Computed values

[r²SCAN+rVV10 shifted to the HSE06 gap] MgI2·2H2O [C2/m]: refractive index extrapolated to infinite wavelength = 1.81, ion-clamped dielectric constant = 3.26, RI at 589 nm = 1.85, long-wavelength refractive-index anisotropy = 0.092, birefringence at a wavelength of 589 nm = 0.100, ν_d = 30
[r²SCAN+rVV10 shifted to the HSE06 gap] TlHgICl2 [P21/m]: refractive index extrapolated to infinite wavelength = 2.18, ion-clamped dielectric constant = 4.77, RI at 589 nm = 2.29, long-wavelength refractive-index anisotropy = 0.238, birefringence at a wavelength of 589 nm = 0.289, ν_d = 15
[r²SCAN+rVV10 shifted to the HSE06 gap] RbScSnI6 [P312]: refractive index extrapolated to infinite wavelength = 2.14, ion-clamped dielectric constant = 4.59, RI at 589 nm = 2.32, long-wavelength refractive-index anisotropy = 0.120, birefringence at a wavelength of 589 nm = 0.220, ν_d = 6.0
[r²SCAN+rVV10 shifted to the HSE06 gap] SbSeS5 [P1]: refractive index extrapolated to infinite wavelength = 2.50, ion-clamped dielectric constant = 6.25, RI at 589 nm = 2.77, long-wavelength refractive-index anisotropy = 0.207, birefringence at a wavelength of 589 nm = 0.305, direct-transition absorption onset at α = 1 × 10⁴ cm⁻¹ = 2.42 eV
[r²SCAN+rVV10 shifted to the HSE06 gap] AgHg2GaTe4 [I-42m]: refractive index extrapolated to infinite wavelength = 3.33, ion-clamped dielectric constant = 11.1, RI at 589 nm = 3.96, long-wavelength refractive-index anisotropy = 0.021, birefringence at a wavelength of 589 nm = 0.033, direct-transition absorption onset at α = 1 × 10⁴ cm⁻¹ = 0.67 eV
[r²SCAN+rVV10 shifted to the HSE06 gap] LiAgTeCl6 [P-31c]: refractive index extrapolated to infinite wavelength = 2.22, ion-clamped dielectric constant = 4.94, RI at 589 nm = 2.38, long-wavelength refractive-index anisotropy = 0.003, birefringence at a wavelength of 589 nm = 0.016, ν_d = 9.2
[r²SCAN+rVV10 shifted to the HSE06 gap] HfHSBr [R3m]: refractive index extrapolated to infinite wavelength = 2.55, ion-clamped dielectric constant = 6.52, RI at 589 nm = 2.70, long-wavelength refractive-index anisotropy = 0.196, birefringence at a wavelength of 589 nm = 0.257, ν_d = 13
[r²SCAN+U shifted to the HSE06 gap] InCr(BO3)2 [R-3]: refractive index extrapolated to infinite wavelength = 1.87, ion-clamped dielectric constant = 3.50, RI at 589 nm = 1.90, long-wavelength refractive-index anisotropy = 0.092, birefringence at a wavelength of 589 nm = 0.098, ν_d = 45
[r²SCAN shifted to the HSE06 gap] Rb3BaMg2H9 [P-3m1]: refractive index extrapolated to infinite wavelength = 1.77, ion-clamped dielectric constant = 3.14, RI at 589 nm = 1.83, long-wavelength refractive-index anisotropy = 0.018, birefringence at a wavelength of 589 nm = 0.017, ν_d = 19
[r²SCAN shifted to the HSE06 gap] Ca3Mn3N5 [P-1]: refractive index extrapolated to infinite wavelength = 3.31, ion-clamped dielectric constant = 11.0, RI at 589 nm = 2.82, long-wavelength refractive-index anisotropy = 0.504, birefringence at a wavelength of 589 nm = 1.660, direct-transition absorption onset at α = 1 × 10⁴ cm⁻¹ = 1.35 eV
[r²SCAN+rVV10 shifted to the HSE06 gap] Cs2LiSrBr5 [Cmc21]: refractive index extrapolated to infinite wavelength = 1.69, ion-clamped dielectric constant = 2.85, RI at 589 nm = 1.71, long-wavelength refractive-index anisotropy = 0.016, birefringence at a wavelength of 589 nm = 0.017, ν_d = 38
[r²SCAN+U shifted to the HSE06 gap] CmV(PO4)2 [C2]: refractive index extrapolated to infinite wavelength = 1.79, ion-clamped dielectric constant = 3.20, RI at 589 nm = 1.81, long-wavelength refractive-index anisotropy = 0.079, birefringence at a wavelength of 589 nm = 0.090, ν_d = 48
[r²SCAN shifted to the HSE06 gap] Cs4NaAg3F12 [I4/mmm]: refractive index extrapolated to infinite wavelength = 2.21, ion-clamped dielectric constant = 4.88, RI at 589 nm = 3.50, long-wavelength refractive-index anisotropy = 0.073, birefringence at a wavelength of 589 nm = 2.251, direct-transition absorption onset at α = 1 × 10⁴ cm⁻¹ = 1.78 eV
[r²SCAN shifted to the HSE06 gap] RbTlW2O8 [P-3m1]: refractive index extrapolated to infinite wavelength = 1.77, ion-clamped dielectric constant = 3.12, RI at 589 nm = 1.80, long-wavelength refractive-index anisotropy = 0.034, birefringence at a wavelength of 589 nm = 0.035, ν_d = 36
[r²SCAN+rVV10 shifted to the HSE06 gap] CeErSe3 [Cmcm]: refractive index extrapolated to infinite wavelength = 2.61, ion-clamped dielectric constant = 6.82, RI at 589 nm = 2.73, long-wavelength refractive-index anisotropy = 0.153, birefringence at a wavelength of 589 nm = 0.005, direct-transition absorption onset at α = 1 × 10⁴ cm⁻¹ = 1.56 eV
[r²SCAN+U shifted to the HSE06 gap] Ba2UZrO6 [C2/m]: refractive index extrapolated to infinite wavelength = 2.08, ion-clamped dielectric constant = 4.32, RI at 589 nm = 2.16, long-wavelength refractive-index anisotropy = 0.019, birefringence at a wavelength of 589 nm = 0.050, direct-transition absorption onset at α = 1 × 10⁴ cm⁻¹ = 2.47 eV